Computed values

Task: estimate the r2SCAN+rVV10 result for monoclinic Tl12PoS5 (No. 12).
Answer: average Bader volume of Tl 32.0 Å3, average Bader volume of Po 41.5 Å3 and average Bader volume of S 27.3 Å3

Task: estimate the r2SCAN result for tetragonal Y-Ru-Ag compound Y2RuAg (No. 123).
Answer: Bader partial charge averaged over Y sites 1.56 e, Bader partial charge averaged over Ru sites -1.79 e and Bader partial charge averaged over Ag sites -1.32 e